Calculated properties

Q: What does r2SCAN give for W<sub>2</sub>MnFe<sub>5</sub>B<sub>2</sub> (P4/mbm, #127)?
A: The electric field gradient (EFG) V<sub>zz</sub> at boron nuclei is -0.43 ×10²¹ V/m², the boron electric field gradient (EFG) asymmetry parameter is 0.39, the magnitude of e²qQ/h at the B site is 0.423 MHz and the highest zero-field quadrupole resonance frequency of the B nuclei is 0.217 MHz.

Q: What does r2SCAN give for GdYCu<sub>2</sub>O<sub>2</sub>S<sub>2</sub> (P4mm, #99)?
A: The electric field gradient (EFG) V<sub>zz</sub> at gadolinium nuclei is 11.1 ×10²¹ V/m², the gadolinium electric field gradient (EFG) asymmetry parameter is 0.00, the magnitude of e²qQ/h at the Gd site is 340 MHz, the highest zero-field quadrupole resonance frequency of the Gd nuclei is 170 MHz, the electric field gradient (EFG) V<sub>zz</sub> at yttrium nuclei is 7.17 ×10²¹ V/m² and the yttrium electric field gradient (EFG) asymmetry parameter is 0.00.

Q: What does r2SCAN give for Y<sub>2</sub>ZrIr<sub>3</sub> (P-3m1, #164)?
A: The Y 4d PDOS at E<sub>F</sub> (states/eV/Y atom) is 0.21, the Zr 4d PDOS at E<sub>F</sub> (states/eV/Zr atom) is 0.39 and the Ir 5d PDOS at E<sub>F</sub> (states/eV/Ir atom) is 0.67.

Task: estimate the HSE06 result for V substituting for Ta in TaSnPtS6 (P1) (1 in 4) (remark: doubtful: it includes the strain energy of another functional's geometry).
Answer: substitution energy E<sub>sub</sub> -1.85 eV

Q: What does r2SCAN give for orthorhombic molybdenum hemicarbide?
A: The ∂P<sub>a</sub>/∂T at constant strain at 300 K is 5.5 MPa/K, the thermal pressure coefficient along the b axis at 300 K is 4.0 MPa/K and the c-axis thermal pressure coefficient at 300 K is 4.7 MPa/K.

Task: estimate the PBEsol result for InRu<sub>2</sub>P (Cmcm, #63) (cell parameters taken from MgRu<sub>2</sub>P).
Answer: density of states within about 0.2 eV of the Fermi energy 0.673 states/eV per atom

Q: What does r²SCAN with HSE06 band edges give for K on Cs's site in CsNO2 (P3121) (in equilibrium with the phases into which the crystal would decompose)?
A: The ΔH<sub>f</sub> (E<sub>F</sub> = E<sub>VBM</sub> + E<sub>g</sub>/2) is 0.37 eV.

Q: What does r²SCAN + spin-orbit coupling give for conduction electrons in CdSnSbP (Cc, #9) (remark: The undoped crystal's own electrons and holes change the coefficient by 10 μV/K or more up to 10¹⁸ per cm³ at 600 K and up to 10¹⁸ at 900 K, and the second set's often at heavier doping and lower temperature too. Those values hang on the gap, and on giving electrons and holes the same relaxation time. r2SCAN usually makes a gap too narrow. HSE06 gives these bands a gap of 0.56 eV)?
A: The Seebeck coefficient S at T = 900 K and doping concentration 1e+18 cm⁻³ is -148 uV/K, the Seebeck coefficient S at T = 900 K and doping concentration 1e+19 cm⁻³ is -146 uV/K and the Seebeck coefficient S at T = 900 K and doping concentration 1e+20 cm⁻³ is -147 uV/K.